DFT results

Q: What does r2SCAN give for Rb2SrSnS4 (I-42m)?
A: The volume of the conventional unit cell (Z = 2) is 472.1 Å³.

Q: What does SevenNet-0 (machine-learned potential) give for CuGeF6 (P-3)?
A: The volume of the conventional unit cell is 316.3 Å³ and the number of formula units Z is 3.

Task: estimate the PBE result for Li2NbOsS6 (R3).
Answer: volume of the conventional unit cell (hexagonal axes, Z = 3) 542.4 Å³ and volume per atom 18.08 Å³

Task: estimate the rev-vdW-DF2 result for PdCl2 (R-3m).
Answer: volume of the conventional unit cell (hexagonal axes, Z = 3) 187.0 Å³ and volume per atom 20.78 Å³

Q: What does PBEsol give for Ag2AlGaTe4 (I-4)?
A: The volume of the conventional unit cell (16 atoms) is 477.9 Å³.

Task: estimate the PBEsol result for CsLiNiF6 (F-43m).
Answer: volume of the conventional unit cell (36 atoms) 590.0 Å³ and volume per atom 16.39 Å³

Q: What does PET-OMAD-S (machine-learned potential) give for Cd2ZnSe3 (P3m1)?
A: The volume of the conventional unit cell is 157.0 Å³, the number of formula units Z is 1 and the volume per atom is 26.17 Å³.

Q: What does r2SCAN+rVV10 give for BaCHF2 (P-1)?
A: The volume of the conventional unit cell (Z = 6) is 431.4 Å³ and the volume per atom is 14.38 Å³.

Task: estimate the r2SCAN result for Ca4N4ClF (C2).
Answer: volume of the conventional unit cell (20 atoms) 319.0 Å³ and volume per atom 15.95 Å³

Q: What does CHGNet 0.3.0+D3(BJ) (machine-learned potential) give for CTe2 (P42/mnm)?
A: The volume of the conventional unit cell is 203.2 Å³ and the number of atoms in the cell is 6.

Q: What does r2SCAN give for K3Cd2SbO6 (C2/m)?
A: The volume of the conventional unit cell (Z = 2) is 352.1 Å³ and the volume per atom is 14.67 Å³.

Q: What does r2SCAN give for IrAg2In3 (P2/m)?
A: The volume of the conventional unit cell is 114.4 Å³ and the number of formula units Z is 1.

Task: estimate the r2SCAN+U result for MnSc2VO6 (P1).
Answer: volume of the conventional unit cell (10 atoms) 111.3 Å³

Task: estimate the r2SCAN+rVV10 result for BaMgCdSe3 (Cmcm).
Answer: volume of the conventional unit cell (24 atoms) 632.9 Å³

Task: estimate the r2SCAN result for Ba2V2Se5 (I4/mmm).
Answer: volume of the conventional unit cell 612.7 Å³ and number of formula units Z 2

Task: estimate the r2SCAN result for RbTl3V2O7 (P3m1).
Answer: volume of the conventional unit cell (Z = 1) 240.5 Å³